Task: estimate the PBEsol result for B2 CuPd (Pm-3m).
Answer: conventional cell volume 26.01 Å³, number of formula units Z 1 and volume per atom 13.01 Å³

Q: What does r2SCAN give for PaMnNSe2 (P4/nmm)?
A: The volume of the unit cell is 193.7 Å³ and the number of atoms in the cell is 10.